Computed values

- ScZr3O (Pm-3m): r2SCAN+rVV10 net magnetic moment 0.00 μB per formula unit
- Li2GeI4 (Imma): DFT-r2SCAN total magnetic moment 0.00 μB per formula unit
- Cu2Al2Te3S (C2): DFT-HSE06 magnetic moment per formula unit 0.00 μB
- VPtSSe3 (P3m1): DFT-PBE (remark: another spin order may be lower) magnetic moment per formula unit 1.26 μB
- Mn2SnSb (Pnma): DFT-r2SCAN magnetic moment per formula unit 6.90 μB
- Li3GaF6 (R3): DFT-r2SCAN net moment 0.00 μB/formula unit
- HfFe3Ag2As4 (P4mm): r2SCAN+rVV10 (remark: the magnetic order is undecided) total spin moment 8.10 μB per formula unit
- AgCu2SbS4 (I-42m): r2SCANh magnetic moment 0.00 μB/formula unit
- Mn2V3O8 (Pca21): r2SCAN+U net moment 13.0 μB/formula unit
- MgTi3Co4 (R-3m): DFT-PBEsol total magnetic moment per formula unit 1.80 μB
- FeRuGa6 (Cmmm): DFT-r2SCAN total magnetic moment 0.00 μB per formula unit
- MgTiN2 (Pnma): DFT-HSE06 magnetic moment per formula unit 0.00 μB
- Mn4Ru8Sb3As (Pm-3m): DFT-PBEsol (remark: another spin order may be lower) net magnetic moment 16.05 μB/formula unit
- Sn2NiF6 (P-3): rVV10 (remark: other calculations of this phase find no net moment) total spin moment 2.00 μB per formula unit
- MnCoGa2 (P21/c): DFT-r2SCAN total spin moment 0.00 μB per formula unit
- PdPt2Ga6 (P-3m1): DFT-r2SCAN total magnetic moment per formula unit 0.00 μB
- Ta2VO7 (C2): r2SCAN+U+rVV10 (remark: the magnetic order is undecided) total magnetic moment 1.0 μB/formula unit
- Cs2MgHgBr6 (Fm-3m): DFT-r2SCAN magnetic moment per formula unit 0.00 μB
- Pb2ZrRuO6 (P4mm): DFT-PBE (remark: another spin order may be lower) total magnetic moment 1.92 μB/formula unit
- NiCoPd (P3m1): DFT-PBE (remark: another spin order may be lower) total spin moment 2.76 μB per formula unit
- AgGaSiO5 (P2): DFT-r2SCAN (remark: the magnetic order is undecided) total spin moment per formula unit 0.33 μB
- V5ReFe4 (P4/mmm): DFT-PBEsol (remark: another spin order may be lower) total spin moment per formula unit 3.06 μB
- Mn4Al3GaGe4 (I4mm): DFT-r2SCAN (remark: another spin order may be lower) total magnetic moment per formula unit 9.48 μB
- Fe7Pd6 (Pbam): DFT-r2SCAN total magnetic moment per formula unit 22.28 μB
- Sr2CrCl6 (P-1): r2SCAN+rVV10 total spin moment 0.00 μB per formula unit
- Ruddlesden-Popper Ba2ZrO4 (I4/mmm): r2SCAN+rVV10 total spin moment 0.00 μB/formula unit
- TaNbN (Pca21): DFT-PBEsol magnetic moment per formula unit 0.00 μB
- DySbTe2Se (R-3m): r2SCAN+rVV10 (remark: 4f moments left out) magnetic moment 0.00 μB per formula unit
- inverse Heusler Fe2CoGe: DFT-PBEsol total magnetic moment per formula unit 4.99 μB
- LiNi2Cu3F12 (Cmmm): DFT-r2SCAN (remark: another spin order may be lower) magnetic moment 1.3 μB/formula unit
- Mn2V4O13 (C2/m): r2SCAN+U+rVV10 total magnetic moment 0.00 μB per formula unit
- GeW8Se7S8 (P3m1): r2SCAN+D4 (remark: the magnetic order is undecided) magnetic moment 0.00 μB/formula unit